DFT results

Compound	Space group	Functional	Remark	Result
AcAlO3	Pm-3m	rev-vdW-DF2	-	cell volume V (5 atoms) 57.80 Å³
CaYIr2Ga	Imm2	r2SCAN	-	unit cell volume 201.6 Å³; number of formula units Z 2
tetragonal Mn6SiGeC2	I-42m	r2SCAN	doubtful	volume of the conventional unit cell 230.0 Å³; number of formula units Z 2
tetragonal Ga2SiTe	P-4m2	PBEsol	-	cell volume V (Z = 1) 101.8 Å³
PtTe5	P2/m	PET-OMat-S (machine-learned potential)	-	unit-cell volume 181.1 Å³; number of formula units Z 1; volume per atom 30.18 Å³
orthorhombic Sc2TiGeO7	Cmc2_1	SevenNet-l3i5+D3(BJ) (machine-learned potential)	-	cell volume V (44 atoms) 480.4 Å³; volume per atom 10.92 Å³
monoclinic YAl5N6	C2/m	PBE	-	cell volume V 229.8 Å³; number of formula units Z 2; volume per atom 9.576 Å³
scheelite SrWO4	I4_1/a	PBE	-	unit cell volume (24 atoms) 365.3 Å³; volume per atom 15.22 Å³
tetragonal K3CoO4	I-42m	r2SCAN+U	-	volume of the unit cell 287.8 Å³; number of atoms in the cell 16
monoclinic Pb5CdS6	C2/m	r2SCAN	-	cell volume (Z = 2) 615.2 Å³
orthorhombic NiPd5Al2	Pbam	r2SCAN	-	unit cell volume 223.8 Å³; number of atoms in the cell 16
GeTe	P63mc	r2SCAN+rVV10	-	unit-cell volume (Z = 4) 224.2 Å³; volume per atom 28.02 Å³
orthorhombic HgMg4S3Se2	Imm2	r2SCAN	-	conventional cell volume (20 atoms) 493.0 Å³; volume per atom 24.65 Å³
trigonal NiPd2In3	P3m1	PBEsol	-	volume of the unit cell (Z = 1) 107.2 Å³
tetragonal Ba2MgF6	I4/mmm	PBEsol	-	unit cell volume (Z = 2) 263.0 Å³
chalcopyrite LiInTe2	I-42d	r2SCAN	-	unit cell volume 534.1 Å³; number of formula units Z 4